Calculated properties

Task: estimate the r2SCAN + SOC result for SnZnSbP in Cc (remark: The undoped crystal's own electrons and holes change the coefficient by 10 μV/K or more up to 10¹⁸ per cm³ at 600 K and up to 10¹⁹ at 900 K, and the second set's often at heavier doping and lower temperature too. Those values hang on the gap, and on giving electrons and holes the same relaxation time. r2SCAN usually makes a gap too narrow. HSE06 gives these bands a gap of 0.91 eV).
Answer: undoped Seebeck coefficient (best conducting, 300 K) -54 μV/K, undoped Seebeck coefficient (best conducting, 600 K) -38 μV/K, undoped Seebeck coefficient (best conducting, 900 K) -37 μV/K, undoped Seebeck coefficient (second, 300 K) -641 μV/K, undoped Seebeck coefficient (second, 600 K) -346 μV/K and undoped Seebeck coefficient (second, 900 K) -237 μV/K

Task: estimate the r2SCAN meta-GGA result for ThLa2S5 in Pnma (at T = 300 K).
Answer: lattice thermal conductivity within one 100 nm grain (a) 1.4 W/(m K), lattice thermal conductivity within one 100 nm grain (b) 1.9 W/(m K) and lattice thermal conductivity within one 100 nm grain (c) 1.6 W/(m K)

Task: estimate the r2SCAN meta-GGA result for SnAu8Cu2 in C2/m.
Answer: states at the Fermi level 0.26 per eV per atom

Task: estimate the r2SCAN with HSE06 band edges result for a Sc monovacancy in WScN3 in P2_1/m.
Answer: zero phonon line (electron capture at charge +3) 1.30 eV, relaxation energy (electron capture at charge +3) 0.40 eV, mean phonon energy (electron capture at charge +3) 75 meV, lower bound on the Huang Rhys factor (electron capture at charge +3) 5.3, classical barrier to nonradiative capture (electron capture at charge +3) 0.52 eV and emission peak if radiative (electron capture at charge +3) 0.90 eV